formula, symmetry, system, method, result
Sc3Ni2CuAl3, P-62m, -, r²SCAN, formation energy -0.58 eV per atom
YPd2Ga3, P6/mmm, -, r²SCAN, mean Bader charge (Y) 1.75 e; mean Bader charge (Pd) -0.86 e; mean Bader charge (Ga) -0.01 e
Y2NiGa, P4/mmm, -, r²SCAN, reflectance (450 nm) 46 %; reflectance (550 nm) 49 %; reflectance (633 nm) 51 %; reflectance (650 nm) 51 %
K6FeBr8, I4/mmm, -, HSE, calculated band gap 3.85 eV
La2AgAu, Pmn2_1, -, r²SCAN, mean Bader basin volume (La) 25.3 Å³; mean Bader basin volume (Ag) 28.9 Å³; mean Bader basin volume (Au) 32.7 Å³
TaAgCu2, I4/mmm, -, EAM (force field), shear modulus (Hill average) 32.13 GPa; Young's modulus (Hill average) 88.52 GPa; highest zone-centre vibration of the computed cell 218.1 cm⁻¹; Poisson's ratio (Hill average) 0.378; longitudinal speed of sound in a polycrystal 3.717 km/s; transverse speed of sound in a polycrystal 1.649 km/s
orthorhombic strontium digermanide(100) slab, -, "Sr termination above Ge, from the bulk band edges", HSE, surface electron affinity 2.18 eV
Ca0.25Ba0.75WO4, I4_1/a, random mixed crystal, r²SCAN, mixing energy 17.7 meV/atom; interaction parameter 0.566 eV per shared site; density 6.30 g/cm³; volume above Vegard's law 0.3 %